formula & symmetry & method & calculated band gap [eV] \\
\hline
CIn$_{2}$Pu$_{6}$ & Fm$\bar{3}$m & DFT (r2SCAN) & 0.00 \\